barium indium phosphide (Ba$_{3}$In$_{2}$P$_{4}$) (C2/c) by HSE06+SOC -> intrinsic electrical conductivity divided by the relaxation time at 900 K 8.7e-05 ×10¹⁸ per Ω m s
ordered Zr$_{0.5}$Ti$_{0.5}$Te$_{2}$ (P2/m) by DFT-LDA -> lowest zone-center optical phonon frequency (negative if imaginary) 83.18 cm^-1
strontium magnesium iridium oxide (Sr$_{3}$MgIr$_{2}$O$_{9}$) (P$\bar{3}$m1) by r2SCAN meta-GGA -> K$_{0}$ 159 GPa
gallium vanadium oxide (GaVO$_{3}$) (Cmcm) by r²SCAN+U and HSE06 -> highest longitudinal-optic (LO) polar mode frequency 774 cm^-1
copper molybdenum selenide (Cu$_{2}$MoSe$_{4}$) (I$\bar{4}$2m) by r²SCAN+SOC (remark: The undoped crystal's own electrons and holes change the coefficient by 10 μV/K or more up to 10¹⁸ per cm³ at 900 K, and the second set's often at heavier doping and lower temperature too. Those values hang on the gap, and on giving electrons and holes the same relaxation time. r2SCAN usually makes a gap too narrow. HSE06 gives these bands a gap of 1.51 eV) -> thermopower S (undoped, a direction, 600 K) 335 uV/K, thermopower S (undoped, a direction, 900 K) 294 uV/K, thermoelectric power of the undoped crystal parallel to the c axis at 600 K 248 uV/K, thermoelectric power of the undoped crystal parallel to the c axis at 900 K 146 uV/K
amorphous titanium-oxygen (33.3 at.% Ti and 66.7 at.% O), O self-interstitial, mean value for the sites sampled by HSE06 hybrid DFT (remark: this method missed its lab check; a learned potential made the glass; only 2 of 6 sites gave a value) -> vertical level position in the gap measured from E$_{V}$, charge change -2 to -1 0.14 eV, E$_{C}$ − E$_{t}$, vertical transition -2 → -1 4.13 eV
C$_{10}$H$_{16}$Ag$_{2}$I$_{4}$N$_{4}$ (P$\bar{1}$) by r²SCAN+rVV10 -> m$_{e}$* (4° from a*) 1.2 m_e, effective mass m$_{n}$* for electrons 7° away from [011] 3.1 m_e, effective mass m$_{n}$* for electrons 22° away from [01$\bar{1}$] 6.3 m_e
barium osmium iron oxide (BaOsFeO$_{6}$) (P$\bar{3}$1m) by DFT (PBEsol) -> ΔE$_{f}$ -1.55 eV per atom